First-principles data

Formula & Space group & Method & Result \\
\hline
LiP2 & P21/c & r2SCAN meta-GGA & electron DOS effective mass 0.93 mₑ; effective density of states at the conduction band edge at room temperature 2.3e+19 cm⁻³; gap to the next-higher conduction band 0.51 eV; effective mass of holes 0.91 mₑ; m*$_{DOS}$,h 1.7 mₑ; effective density of states in the valence band at room temperature 5.5e+19 cm⁻³ \\
Cs8O3Cl2 & C2/m & r2SCAN+rVV10 & electron DOS effective mass 0.46 mₑ; effective density of states at the conduction band edge at room temperature 7.8e+18 cm⁻³; gap to the next-higher conduction band 1.00 eV; effective mass of holes 8.4 mₑ; m*$_{DOS}$,h 10 mₑ; effective density of states in the valence band at room temperature 8.2e+20 cm⁻³ \\
Li2ScSbSe4 & P2/m & r2SCAN meta-GGA & electron DOS effective mass 1.4 mₑ; effective density of states at the conduction band edge at room temperature 4.2e+19 cm⁻³; gap to the next-higher conduction band 0.20 eV; effective mass of holes 0.31 mₑ; m*$_{DOS}$,h 0.42 mₑ; effective density of states in the valence band at room temperature 6.9e+18 cm⁻³ \\
TaSbO$_{4}$ & No. 7 & r2SCAN meta-GGA & electron DOS effective mass 2.2 mₑ; effective density of states at the conduction band edge at room temperature 8e+19 cm⁻³; gap to the next-higher conduction band 0.34 eV; effective mass of holes 1.0 mₑ; m*$_{DOS}$,h 1.3 mₑ; effective density of states in the valence band at room temperature 3.7e+19 cm⁻³ \\
Ca$_{3}$MgNp$_{2}$N$_{6}$ & No. 12 & r2SCAN meta-GGA & electron DOS effective mass 0.59 mₑ; effective density of states at the conduction band edge at room temperature 1.1e+19 cm⁻³; splitting between the lowest CB and the next like-spin CB 0.48 eV; separation between E$_{c}$↑ and E$_{c}$↓ 0.34 eV; effective mass of holes 4.5 mₑ; m*$_{DOS}$,h 4.6 mₑ \\
Li$_{2}$PaF$_{7}$ & No. 15 & r2SCAN meta-GGA & electron DOS effective mass 43 mₑ; effective density of states at the conduction band edge at room temperature 7e+21 cm⁻³; gap to the next-higher conduction band 0.00 eV; effective mass of holes 17 mₑ; m*$_{DOS}$,h 23 mₑ; effective density of states in the valence band at room temperature 2.8e+21 cm⁻³ \\
LiAc2NbO6 & P21/c & r2SCAN meta-GGA & electron DOS effective mass 2.0 mₑ; effective density of states at the conduction band edge at room temperature 7e+19 cm⁻³; gap to the next-higher conduction band 0.17 eV; effective mass of holes 4.6 mₑ; m*$_{DOS}$,h 7.6 mₑ; effective density of states in the valence band at room temperature 5.3e+20 cm⁻³ \\
C$_{20}$H$_{24}$N$_{2}$O$_{6}$S$_{2}$ & No. 2 & r2SCAN+rVV10 & electron DOS effective mass 4.8 mₑ; effective density of states at the conduction band edge at room temperature 2.6e+20 cm⁻³; gap to the next-higher conduction band 0.19 eV; effective mass of holes 6.8 mₑ; m*$_{DOS}$,h 6.3 mₑ; effective density of states in the valence band at room temperature 3.9e+20 cm⁻³ \\
SrFe2(SeO3)4 & P2/m & r2SCAN+U & electron DOS effective mass 12 mₑ; effective density of states at the conduction band edge at room temperature 1e+21 cm⁻³; splitting between the lowest CB and the next like-spin CB 0.06 eV; effective mass of holes 8.6 mₑ; m*$_{DOS}$,h 6.3 mₑ; effective density of states in the valence band at room temperature 3.9e+20 cm⁻³ \\
Mg$_{3}$ZnTe$_{4}$ & No. 215 & r2SCAN+rVV10 & electron DOS effective mass 0.32 mₑ; effective density of states at the conduction band edge at room temperature 4.5e+18 cm⁻³; gap to the next-higher conduction band 0.54 eV; effective mass of holes 0.85 mₑ; m*$_{DOS}$,h 2.8 mₑ; effective density of states in the valence band at room temperature 1.2e+20 cm⁻³ \\
lanthanum arsenate (LaAsO$_{4}$) & No. 88 & r2SCAN meta-GGA & electron DOS effective mass 1.1 mₑ; effective density of states at the conduction band edge at room temperature 3e+19 cm⁻³; gap to the next-higher conduction band 0.45 eV; effective mass of holes 6.4 mₑ; m*$_{DOS}$,h 12 mₑ; effective density of states in the valence band at room temperature 1e+21 cm⁻³ \\
C$_{5}$H$_{6}$N$_{2}$OSe & No. 14 & r2SCAN+rVV10 & electron DOS effective mass 5.9 mₑ; effective density of states at the conduction band edge at room temperature 3.6e+20 cm⁻³; gap to the next-higher conduction band 0.00 eV; effective mass of holes 2.1 mₑ; m*$_{DOS}$,h 2.2 mₑ; effective density of states in the valence band at room temperature 8.2e+19 cm⁻³ \\
Li$_{2}$Ni(CO$_{3}$)$_{2}$ & No. 14 & r2SCAN+U & electron DOS effective mass 21 mₑ; effective density of states at the conduction band edge at room temperature 2.4e+21 cm⁻³; splitting between the lowest CB and the next like-spin CB 0.00 eV; separation between E$_{c}$↑ and E$_{c}$↓ 1.66 eV; effective mass of holes 5.9 mₑ; m*$_{DOS}$,h 4.3 mₑ \\
HgZn$_{3}$(CO$_{3}$)$_{4}$ & No. 155 & r2SCAN meta-GGA & electron DOS effective mass 0.82 mₑ; effective density of states at the conduction band edge at room temperature 1.9e+19 cm⁻³; gap to the next-higher conduction band 2.94 eV; effective mass of holes 5.3 mₑ; m*$_{DOS}$,h 5.3 mₑ; effective density of states in the valence band at room temperature 3e+20 cm⁻³ \\
Na2Pd3O4 & Immm & r2SCAN meta-GGA & electron DOS effective mass 4.9 mₑ; effective density of states at the conduction band edge at room temperature 2.7e+20 cm⁻³; gap to the next-higher conduction band 0.72 eV; effective mass of holes 0.84 mₑ; m*$_{DOS}$,h 2.7 mₑ; effective density of states in the valence band at room temperature 1.1e+20 cm⁻³ \\
BaAgI$_{3}$ & No. 12 & r2SCAN+rVV10 & electron DOS effective mass 0.61 mₑ; effective density of states at the conduction band edge at room temperature 1.2e+19 cm⁻³; gap to the next-higher conduction band 0.00 eV; effective mass of holes 0.87 mₑ; m*$_{DOS}$,h 1.1 mₑ; effective density of states in the valence band at room temperature 3.1e+19 cm⁻³ \\
Th$_{2}$Np$_{2}$N$_{7}$ & No. 227 & r2SCAN meta-GGA & electron DOS effective mass 6.4 mₑ; effective density of states at the conduction band edge at room temperature 4.1e+20 cm⁻³; splitting between the lowest CB and the next like-spin CB 0.03 eV; separation between E$_{c}$↑ and E$_{c}$↓ 0.03 eV; effective mass of holes 3.2 mₑ; m*$_{DOS}$,h 2.5 mₑ \\
Cs2CaCl4 & I4/mmm & r2SCAN+rVV10 & electron DOS effective mass 0.45 mₑ; effective density of states at the conduction band edge at room temperature 7.5e+18 cm⁻³; gap to the next-higher conduction band 0.21 eV; effective mass of holes 8.5 mₑ; m*$_{DOS}$,h 9.3 mₑ; effective density of states in the valence band at room temperature 7.1e+20 cm⁻³ \\
K$_{3}$FeCl$_{5}$ & No. 97 & r2SCAN+U+rVV10 & electron DOS effective mass 25 mₑ; effective density of states at the conduction band edge at room temperature 3.1e+21 cm⁻³; splitting between the lowest CB and the next like-spin CB 0.27 eV; m*$_{DOS}$,h 20 mₑ; effective density of states in the valence band at room temperature 2.3e+21 cm⁻³; valence-band separation E$_{v1}$ − E$_{v2}$ within the VBM spin channel 0.67 eV \\
C$_{4}$H$_{8}$ClN & No. 14 & r2SCAN+rVV10 & electron DOS effective mass 5.9 mₑ; effective density of states at the conduction band edge at room temperature 3.6e+20 cm⁻³; gap to the next-higher conduction band 0.00 eV; effective mass of holes 7.9 mₑ; m*$_{DOS}$,h 9.5 mₑ; effective density of states in the valence band at room temperature 7.3e+20 cm⁻³ \\
Mn3In2Sb3O14 & C2/m & r2SCAN+U & electron DOS effective mass 0.27 mₑ; effective density of states at the conduction band edge at room temperature 3.5e+18 cm⁻³; splitting between the lowest CB and the next like-spin CB 0.87 eV; separation between E$_{c}$↑ and E$_{c}$↓ 0.01 eV; effective mass of holes 2.8 mₑ; m*$_{DOS}$,h 1.8 mₑ \\
SrAu2(SO4)4 & Fddd & r2SCAN meta-GGA & electron DOS effective mass 12 mₑ; effective density of states at the conduction band edge at room temperature 9.8e+20 cm⁻³; gap to the next-higher conduction band 0.00 eV; effective mass of holes 5.9 mₑ; m*$_{DOS}$,h 5.7 mₑ; effective density of states in the valence band at room temperature 3.4e+20 cm⁻³ \\
K$_{3}$TlIn$_{2}$Br$_{6}$ & No. 12 & r2SCAN+rVV10 & electron DOS effective mass 0.45 mₑ; effective density of states at the conduction band edge at room temperature 7.5e+18 cm⁻³; gap to the next-higher conduction band 0.32 eV; effective mass of holes 4.9 mₑ; m*$_{DOS}$,h 6.5 mₑ; effective density of states in the valence band at room temperature 4.2e+20 cm⁻³ \\
tavorite-type lithium nickel fluorosulfate & - & r2SCAN+U & electron DOS effective mass 22 mₑ; effective density of states at the conduction band edge at room temperature 2.6e+21 cm⁻³; splitting between the lowest CB and the next like-spin CB 0.01 eV; effective mass of holes 7.0 mₑ; m*$_{DOS}$,h 8.3 mₑ; effective density of states in the valence band at room temperature 6e+20 cm⁻³ \\